Simulation summary

r2SCAN+rVV10 gives amorphous Si40La37Al23 oxide (remark: a learned potential made the glass) a Cahill-Pohl minimum thermal conductivity at 300 K of 0.93 W/m-K, a Cahill-Pohl lower limit to the thermal conductivity at high T of 1.0 W/m-K, a longitudinal elastic wave speed of 5.26 km s⁻¹ and a vT of 2.76 km s⁻¹.

r2SCAN+rVV10 predicts that amorphous In89Si11 oxide (remark: a learned potential made the glass) has a Cahill-Pohl minimum thermal conductivity at 300 K of 0.87 W/m-K, a Cahill-Pohl lower limit to the thermal conductivity at high T of 0.96 W/m-K, a longitudinal elastic wave speed of 4.83 km s⁻¹ and a vT of 2.43 km s⁻¹.

r2SCAN+rVV10 predicts that a-Ga₁₂.₇In₉.₅Sn₉.₅Zn₇.₉O₆₀.₃ (remark: a learned potential made the glass) has a Cahill-Pohl minimum thermal conductivity at 300 K of 0.97 W/m-K, a Cahill-Pohl lower limit to the thermal conductivity at high T of 1.1 W/m-K, a longitudinal elastic wave speed of 5.21 km s⁻¹ and a vT of 2.69 km s⁻¹.

r2SCAN+rVV10 gives a-Al₁₁.₃Ge₂.₅Te₂₁.₅O₆₄.₈ (remark: a learned potential made the glass) a Cahill-Pohl minimum thermal conductivity at 300 K of 0.68 W/m-K, a Cahill-Pohl lower limit to the thermal conductivity at high T of 0.72 W/m-K, a longitudinal elastic wave speed of 3.60 km s⁻¹ and a vT of 2.11 km s⁻¹.

r2SCAN+rVV10 gives amorphous In91Sn9 oxide (remark: a learned potential made the glass) a Cahill-Pohl minimum thermal conductivity at 300 K of 0.89 W/m-K, a Cahill-Pohl lower limit to the thermal conductivity at high T of 0.99 W/m-K, a longitudinal elastic wave speed of 4.97 km s⁻¹ and a vT of 2.49 km s⁻¹.

r2SCAN+rVV10 predicts that a-Ca–O–Al–Si–Mg (13.1 at.% Ca, 59.5 at.% O, 12.6 at.% Al, 12.6 at.% Si and 2.2 at.% Mg) (remark: a learned potential made the glass) has a Cahill-Pohl minimum thermal conductivity at 300 K of 1.1 W/m-K, a Cahill-Pohl lower limit to the thermal conductivity at high T of 1.3 W/m-K, a longitudinal elastic wave speed of 6.07 km s⁻¹ and a vT of 3.40 km s⁻¹.

r2SCAN+rVV10 predicts that a-Ti₁₃.₁Nb₁₁Ta₆.₄O₆₉.₆ (remark: a learned potential made the glass) has a Cahill-Pohl minimum thermal conductivity at 300 K of 0.97 W/m-K, a Cahill-Pohl lower limit to the thermal conductivity at high T of 1.1 W/m-K, a longitudinal elastic wave speed of 5.16 km s⁻¹ and a vT of 2.81 km s⁻¹.

r2SCAN+rVV10 predicts that amorphous Ge18Sb17Se65 (remark: a learned potential made the glass; its conductivities tend to be high) has a Cahill-Pohl minimum thermal conductivity at 300 K of 0.26 W/m-K, a Cahill-Pohl lower limit to the thermal conductivity at high T of 0.26 W/m-K, a longitudinal elastic wave speed of 2.22 km s⁻¹ and a vT of 1.17 km s⁻¹.